Calculations on the (110) surface of Cu6InO8 (space group Fm-3m) (slab: large) with r2SCAN meta-GGA yield a r2SCAN E_ad(H2O) of -1.28 eV, a r2SCAN E_ad(NH3) of -1.46 eV and an E_ads(H2O) − E_ads(NH3) (r2SCAN) of 0.18 eV.